Nb4Co4InGa (No. 26), 2 + 2 superlattice / MACE-MPA-0 (machine-learned potential) / bulk modulus: 189 GPa
Na2Sc2Sb2O (No. 139) / r²SCAN / states at the Fermi level per eV per atom of its element (Sc 3d): 0.050 / states at the Fermi level per eV per atom of its element (Sb 5s): 0.00 / states at the Fermi level per eV per atom of its element (Sb 5p): 0.10 / states at the Fermi level per eV per atom of its element (O 2p): 0.009
ordered Mg0.5Hg0.5Te (No. 122), Hg vacancy, in the growth that favours it most / r2SCAN+rVV10 with HSE06 band edges (remark: further charges may be stable) / formation energy with Fermi level in mid gap: 1.31 eV
La2Ni2GeSi (No. 187) / r²SCAN / colour CIELAB (L*): 74 / colour CIELAB (a*): 3 / colour CIELAB (b*): 5 / colour CIELAB (C*): 6
ordered GaSe0.5S0.5 (No. 160), two-dimensional (2D) nanosheet, 3 layers / LDA / cleavage energy: 0.1 J/m²
Hf2ZrNi4As4 (Pm), at 300 K / r²SCAN / median free path (heat carriers): 42 nm / median speed (heat carriers): 2.5 km/s / median lifetime (heat carriers): 14 ps
VNiPd (No. 59) / r²SCAN / field gradient Vzz (V): -1.29 ×10²¹ V/m² / field gradient's asymmetry (V): 0.85 / quadrupole coupling size (V): 1.62 MHz / highest NQR line (V): 0.321 MHz / field gradient Vzz (Ni): -2.19 ×10²¹ V/m² / field gradient's asymmetry (Ni): 0.91
PbWS2Se2 (No. 164) / RPA@r2SCAN / formation energy: -0.2 eV per atom